First-principles data

According to r²SCAN, alpha-SrSiO3 (C2/c) has a mean phonon frequency (Sr) of 138 cm-1, a mean phonon frequency (Si) of 592 cm-1 and a mean phonon frequency (O) of 479 cm-1.
At the r²SCAN level, AgCuCdSiS4 (I-4) shows a mean phonon frequency (Ag) of 73 cm-1, a mean phonon frequency (Cu) of 111 cm-1, a mean phonon frequency (Cd) of 91 cm-1, a mean phonon frequency (Si) of 377 cm-1 and a mean phonon frequency (S) of 269 cm-1.
According to r²SCAN, Bi1 Ca2 N1 Zn1 (P4/mmm) has a mean phonon frequency (Ca) of 188 cm-1, a mean phonon frequency (Zn) of 121 cm-1, a mean phonon frequency (Bi) of 78 cm-1 and a mean phonon frequency (N) of 344 cm-1.
According to r2SCAN+rVV10, Ca2 K1 Rb1 Sb2 (P4mm) has a mean phonon frequency (Rb) of 61 cm-1, a mean phonon frequency (K) of 77 cm-1, a mean phonon frequency (Ca) of 170 cm-1 and a mean phonon frequency (Sb) of 88 cm-1.
At the r2SCAN+rVV10 level, BiCuS2 (Pnma) shows a mean phonon frequency (Bi) of 77 cm-1, a mean phonon frequency (Cu) of 116 cm-1 and a mean phonon frequency (S) of 238 cm-1.
According to r²SCAN, Gd3MgAlS7 (P63) has a mean phonon frequency (Gd) of 99 cm-1, a mean phonon frequency (Mg) of 263 cm-1, a mean phonon frequency (Al) of 338 cm-1 and a mean phonon frequency (S) of 240 cm-1.
At the r2SCAN+U level, Mn1 O8 Se2 Sr1 (R-3) shows a mean phonon frequency (Sr) of 85 cm-1, a mean phonon frequency (Mn) of 181 cm-1, a mean phonon frequency (Se) of 336 cm-1 and a mean phonon frequency (O) of 439 cm-1.
According to r2SCAN+U, iron(II) titanate (FeTiO3) (P1) has a mean phonon frequency (Fe) of 196 cm-1, a mean phonon frequency (Ti) of 320 cm-1 and a mean phonon frequency (O) of 432 cm-1.
According to r²SCAN, sodium zinc phosphate (NaZnPO4) (P21/c) has a mean phonon frequency (Na) of 194 cm-1, a mean phonon frequency (Zn) of 188 cm-1, a mean phonon frequency (P) of 643 cm-1 and a mean phonon frequency (O) of 506 cm-1.
According to r²SCAN, barium zincate (BaZnO2) (Cmcm) has a mean phonon frequency (Ba) of 106 cm-1, a mean phonon frequency (Zn) of 191 cm-1 and a mean phonon frequency (O) of 342 cm-1.
According to r²SCAN, beta-LiErO2 has a mean phonon frequency (Li) of 377 cm-1, a mean phonon frequency (Er) of 148 cm-1 and a mean phonon frequency (O) of 404 cm-1.
At the r2SCAN+U+rVV10 level, vanadyl hydroxide (VO(OH)2) (C2/c) shows a mean phonon frequency (V) of 342 cm-1, a mean phonon frequency (O) of 467 cm-1 and a mean phonon frequency (H) of 1634 cm-1.
According to r²SCAN, O4 Pd1 Zn2 (Imma) has a mean phonon frequency (Zn) of 181 cm-1, a mean phonon frequency (Pd) of 267 cm-1 and a mean phonon frequency (O) of 463 cm-1.
According to r2SCAN+U, jarosite-type KFe3(SeO4)2(OH)6 has a mean phonon frequency (K) of 128 cm-1, a mean phonon frequency (Fe) of 247 cm-1, a mean phonon frequency (H) of 1660 cm-1, a mean phonon frequency (Se) of 336 cm-1 and a mean phonon frequency (O) of 438 cm-1.
According to r²SCAN, SnGe2O6 (C2/c) has a mean phonon frequency (Sn) of 206 cm-1, a mean phonon frequency (Ge) of 303 cm-1 and a mean phonon frequency (O) of 481 cm-1.
At the r²SCAN level, Al1 Bi1 Cr1 O6 (P42nm) shows a mean phonon frequency (Bi) of 152 cm-1, a mean phonon frequency (Al) of 373 cm-1, a mean phonon frequency (Cr) of 324 cm-1 and a mean phonon frequency (O) of 454 cm-1.